DFT results

Compound & Space group & Method & K0 [GPa] \\
\hline
Pd2RhIn3 & P-3m1, #164 & SevenNet-0 (machine-learned potential) & 131 \\
Nb4ZrS9Te & P3m1, #156 & rVV10 & 44 \\